First-principles data

CoGaSn2Sb3 [R-3m]
functional: r2SCAN+rVV10
remark: the magnetic order is undecided
net magnetization: 0.0 μ_B/atom

hexagonal GeMnRh [P6$_{3}$/mmc, No. 194]
functional: r²SCAN
net magnetization: 1.3 μ_B/atom

trigonal AsBaO$_{6}$Rh [P-31c, No. 163]
functional: HSE
net magnetization: 0.2 μ_B/atom

trigonal Pt$_{2}$Re$_{2}$Se$_{5}$Te$_{3}$ [P3m1, No. 156]
functional: rMS-RPBEl
net magnetization: 0.2 μ_B/atom